First-principles data

Q: What does DFT (r2SCAN) give for Al₂InNAs₂ (I4̄m2) (+1% (001) biaxial strain)?
A: The strain along the (001) plane normal is -1.286 %.

Q: What does DFT (PBE) give for CdHgSe2 (P-4m2) (+0.5% biaxial strain in the (001) plane)?
A: The strain along the (001) plane normal is -0.743 %.

Task: estimate the DFT (PBEsol) result for Ca₃BN₃ (P4/mmm) (-2.4% (001) biaxial strain).
Answer: strain along the (001) plane normal 1.690 %

Task: estimate the DFT (PBEsol) result for Ga2AlNAs2 (I-4m2) (+1% biaxial strain in the (001) plane).
Answer: strain along the (001) plane normal -1.041 %

Q: What does DFT (PBEsol) give for RuO2 (P42/mnm) (+2% biaxial strain in the (001) plane)?
A: The strain along the (001) plane normal is -1.549 %.

Task: estimate the DFT (r2SCAN) result for AlGaSb₂ (P4̄m2) (+2.4% (001) biaxial strain).
Answer: strain along the (001) plane normal -2.241 %

Q: What does DFT (r2SCAN) give for Nb₂TaB₂ (P4/mbm) (+3% (001) biaxial strain)?
A: The strain along the (001) plane normal is -1.675 %.

Task: estimate the DFT (r2SCAN) result for AlScN₂ (P4/nmm) (+1.6% (001) biaxial strain).
Answer: strain along the (001) plane normal -1.001 %

Task: estimate the DFT (PBEsol) result for rutile GeO2 (P42/mnm) (+0.75% biaxial strain in the (001) plane).
Answer: strain along the (001) plane normal -0.457 %

Task: estimate the DFT (PBEsol) result for RbH₈InN₄ (P4/n) (-0.75% (001) biaxial strain).
Answer: strain along the (001) plane normal 0.578 %

Q: What does DFT (PBEsol) give for CuAu-ordered AlGaN₂ (+2.4% (001) biaxial strain)?
A: The strain along the (001) plane normal is -2.792 %.

Task: estimate the DFT (PBEsol) result for Ge₂Si (I4₁/amd) (+3% (001) biaxial strain).
Answer: strain along the (001) plane normal -2.430 %